DFT results

NbTa3Si2 [Fmm2] by DFT (PBEsol) => unit cell volume 380.6 Å³, number of atoms in the cell 24
CdSnO3 [Cm] by DFT (PBE) => unit cell volume (Z = 4) 262.4 Å³
Zn2Ge [Fm-3m] by PET-OMAD-S (machine-learned potential) => unit cell volume 210.6 Å³, number of atoms in the cell 12, volume per atom 17.55 Å³
IrRhZn4Si2 [P-6m2] by vdW-DF-cx => unit cell volume (Z = 1) 116.8 Å³
MnFe3Pd [I4mm] by PET-OMat-S (machine-learned potential) => unit cell volume 129.4 Å³, number of atoms in the cell 10
V5Ni [P2/m] by BEEF-vdW => unit cell volume 77.98 Å³, number of formula units Z 1
corundum-type In2O3 by PET-MAD-S 1.6 (machine-learned potential) => unit cell volume (hexagonal axes) 382.1 Å³, number of atoms in the cell 30, volume per atom 12.74 Å³
WSi2O7 [Pa-3] by r²SCAN+rVV10 => unit cell volume 562.8 Å³, number of formula units Z 4, volume per atom 14.07 Å³
Nb5Ge3 [I4/mcm] by DFT (r2SCAN) => unit cell volume (Z = 4) 533.1 Å³, volume per atom 16.66 Å³
SrCu2O2 [I41/amd] by rigid-ion Morse (force field) (remark: doubtful: it relaxed to a cell whose proportions differ from the given one's by over 8%) => unit cell volume 273.4 Å³, number of formula units Z 4, volume per atom 13.67 Å³
Ca2FeRhO6 [P21/c] by r²SCAN+U => unit cell volume (Z = 2) 224.8 Å³
Mg2ZnO3 [Immm] by DFT (PBE) => unit cell volume 117.5 Å³, number of formula units Z 2
Fe4V3O13 [Cm] by r²SCAN+U => unit cell volume 1041 Å³, number of atoms in the cell 40, volume per atom 26.03 Å³
Ni7RhSi8 [P-1] by DFT (r2SCAN) => unit cell volume (Z = 2) 390.4 Å³
BaLaMn2S5 [P4/mmm] by DFT (LDA) => unit cell volume (Z = 1) 179.2 Å³
Ti4SnC2P [P-6m2] by DFT (r2SCAN) => unit cell volume (Z = 1) 110.0 Å³
RuAuGe2 [Pmn21] by PET-OMat-S (machine-learned potential) => unit cell volume 135.3 Å³, number of atoms in the cell 8
FeIr4Rh3 [C2/m] by PET-OMat-S (machine-learned potential) => unit cell volume 225.2 Å³, number of formula units Z 2
Ag7CuTa4Nb4O24 [I4mm] by hybrid DFT (HSE06) => unit cell volume 998.4 Å³, number of formula units Z 2
Zn4SSe2Te [Pmm2] by MACE-MPA-0+D3(BJ) (machine-learned potential) => unit cell volume 186.2 Å³, number of atoms in the cell 8, volume per atom 23.28 Å³
Mg2In [P-62m] by DFT (r2SCAN) => unit cell volume (9 atoms) 205.3 Å³, volume per atom 22.81 Å³
NiCrTe4 [C2/m] by r²SCAN+rVV10 => unit cell volume 298.7 Å³, number of atoms in the cell 12
CoScVS4 [P4122] by r²SCAN+rVV10 => unit cell volume (28 atoms) 511.0 Å³
Cu2HgTiSe2Te2 [C2] by DFT (r2SCAN) => unit cell volume (Z = 2) 417.4 Å³
Ta4Pt [Fmmm] by hybrid DFT (HSE06) => unit cell volume (Z = 4) 349.1 Å³, volume per atom 17.46 Å³
TaW4SiB2 [I4/mcm] by DFT (r2SCAN) => unit cell volume 410.6 Å³, number of atoms in the cell 32
NbZr3Si4 [Pmmm] by PET-OMat-S (machine-learned potential) => unit cell volume 141.9 Å³, number of formula units Z 1
ZnGeAsSb [Cc] by hybrid DFT (HSE06) => unit cell volume (16 atoms) 409.1 Å³
Cu4Zn2Al [I4/mmm] by DFT (r2SCAN) => unit cell volume (Z = 2) 190.2 Å³
YAg4In [F-43m] by DFT (LDA) => unit cell volume (Z = 4) 449.6 Å³
Li5RuRhSi3 [I-4m2] by DFT (PBE) => unit cell volume 320.4 Å³, number of formula units Z 2
Ru2Ni3Zn [P4/mmm] by MACE-MPA-0 (machine-learned potential) => unit cell volume (12 atoms) 147.4 Å³